Crystal, Functional, Binding energy per unit area [meV/Å²], Interlayer distance [Å]
1L-MoTe2/1L-ZnPS3, r2SCAN+rVV10, 15.30, 3.693